Simulation summary

Formula; Space group; System; Theory; Remark; Electron effective mass [m_e]; experiment
NaLi₂Ba₃SbBi₂; Ima2; -; GGA-PBEsol; -; 0.27; -
CTe₂; Pbcn; -; r2SCAN+D3(BJ); doubtful; 0.70; -
K₂PbGeBr₆; R3; -; r2SCAN meta-GGA; -; 0.65; -
HfTiN2O; I4mm; -; HLE17; doubtful; 0.44; -
BaTiO₃; P-3m1; -; r2SCAN meta-GGA; -; 1.10; BaTiO3 (phase not stated): electron mass 10 m_e (smallest effective mass, slightly oxygen-deficient)
La3Ta2N5Se2; I4/mmm; -; r2SCAN meta-GGA; -; 0.21; -
Li₂CdSTe; P3m1; -; DFT-LDA; -; 0.16; -
AlN; F-43m; at 12 GPa; LAK; -; 0.38; -
saltonseaite (K₃NaMnCl₆); -; -; r2SCAN+U+rVV10; -; 34.00; -
Li4Dy3ScS8; R-3m; -; r2SCAN meta-GGA; -; 0.64; -
NaCuCdS₂; P3m1; -; HSE06 hybrid DFT; -; 0.21; -
Bi2InSbTe6; Cm; -; r2SCAN+D3(BJ); -; 0.28; -
RaGd₂PdO₅; P4/mbm; -; r2SCAN meta-GGA; -; 3.20; -
C7H16NPSi; P21/m; -; r2SCAN+rVV10; -; 5.20; -
Sr2ZnP2; Cmc21; -; r2SCAN+rVV10; -; 0.37; -
Au₃NbSeS₂Te; Cm; -; GGA-PBEsol; -; 0.25; -
BaP₂O₄H₄; Ccce; -; HSE06+D3(BJ); -; 0.71; -
Sr₃In₂F₁₂; P4/mbm; -; r2SCAN meta-GGA; -; 0.59; -
CaFe2(PO4)2; C2/c; -; r2SCAN+U; -; 10.00; -
Na₂HgOBr₂; Cmcm; -; r2SCAN+rVV10; -; 0.57; -
ordered Sc₀.₅In₀.₂₅Al₀.₂₅N; Pm; -; GGA-PBEsol; -; 0.25; -
BeO₂; Pa-3; -; DFT-LDA; -; 1.69; -
BiGa₂RuO₈; Cmmm; -; r2SCAN meta-GGA; -; 5.70; -
C12H16Cl2N4Ni; P21/c; -; r2SCAN+rVV10; -; 22.00; -
Ca₁₀AlTi₈TaSi₁₀O₅₀; P-1; -; r2SCAN meta-GGA; -; 2.10; -
Ga2AlP2As; I-4m2; -; r2SCAN meta-GGA; doubtful; 0.36; -
C18H15N3O4; P-1; -; r2SCAN+rVV10; -; 9.50; -
ordered Cs₀.₅Li₀.₅YO₂; Cmcm; -; r2SCAN meta-GGA; -; 0.68; -
Cs₂Mg₂KTlTe₄; Cm; +3% shear strain between [100] and [010]; HSE06 hybrid DFT; -; 0.42; -
LiSrCeS3; Pnma; -; r2SCAN meta-GGA; -; 3.50; -
CaIn₂Te₄; I4/m; -; r2SCAN+rVV10; -; 0.31; -
BiMnIn₂S₆; P2₁/m; -; r2SCAN+rVV10; -; 2.10; -